Computed values

Hf4BN2 (space group #63); r²SCAN, harmonic, at constant volume; harmonic heat capacity at 298 K by r2SCAN 144.2 J/(mol K)
In2GaN3 (space group #164); PET-OMAD-S (machine-learned potential); entropy at 298.15 K 142.20 J/(mol K)